| Crystal | Space group | Functional | per-atom electron population of the occupied Ir(5d) states | DOS-weighted average of E − E_F over occupied Ir 5d states [eV] | per-atom electron population of the occupied As(4s) states | DOS-weighted average of E − E_F over occupied As 4s states [eV] | per-atom electron population of the occupied As(4p) states | DOS-weighted average of E − E_F over occupied As 4p states [eV] |
|---|---|---|---|---|---|---|---|---|
| La2NiIr3As4 | P-4m2 | r2SCAN meta-GGA | 8.0 | -3.18 | 1.5 | -12.05 | 3.5 | -4.53 |